Simulation summary

## LiRuAs [P4/nmm]
GGA-PBEsol results
300 K nanowire resistivity for a square cross section 8 nm on a side: 30.0 μΩ cm

## CsCl-type TbTl
GGA-PBEsol results
300 K nanowire resistivity for a square cross section 8 nm on a side: 58.3 μΩ cm

## ordered ScTe0.5Se0.5 [P-6m2]
GGA-PBEsol results
300 K nanowire resistivity for a square cross section 8 nm on a side: 53.9 μΩ cm

## ZrCuSi [I4/mmm]
GGA-PBEsol results
300 K nanowire resistivity for a square cross section 8 nm on a side: 30.5 μΩ cm

## merenskyite (PdTe2)
GGA-PBEsol results
300 K nanowire resistivity for a square cross section 8 nm on a side: 33.3 μΩ cm

## Tc6RuRh [P-6m2]
GGA-PBEsol results
300 K nanowire resistivity for a square cross section 8 nm on a side: 17.2 μΩ cm

## CeOsPN [P4/nmm]
GGA-PBEsol results
300 K nanowire resistivity for a square cross section 8 nm on a side: 33.7 μΩ cm

## ScAuGe [P63mc]
GGA-PBEsol results
300 K nanowire resistivity for a square cross section 8 nm on a side: 180.1 μΩ cm

## Th2CPo [R-3m]
GGA-PBEsol results
300 K nanowire resistivity for a square cross section 8 nm on a side: 70.8 μΩ cm

## LaThSi2 [Cmcm]
GGA-PBEsol results
300 K nanowire resistivity for a square cross section 8 nm on a side: 51.2 μΩ cm

## Ni3CdSnS2 [R-3m]
GGA-PBEsol results
300 K nanowire resistivity for a square cross section 8 nm on a side: 61.2 μΩ cm

## WC-type MoN
GGA-PBEsol results
300 K nanowire resistivity for a square cross section 8 nm on a side: 19.8 μΩ cm

## Au3Cd [I4/mmm]
GGA-PBEsol results
300 K nanowire resistivity for a square cross section 8 nm on a side: 14.7 μΩ cm

## Ni3HgInS2 [R-3m]
GGA-PBEsol results
300 K nanowire resistivity for a square cross section 8 nm on a side: 36.8 μΩ cm

## BaCoIrGe2 [I-4m2]
GGA-PBEsol results
300 K nanowire resistivity for a square cross section 8 nm on a side: 28.7 μΩ cm

## NiAs-type PtBi
GGA-PBEsol results
300 K nanowire resistivity for a square cross section 8 nm on a side: 21.0 μΩ cm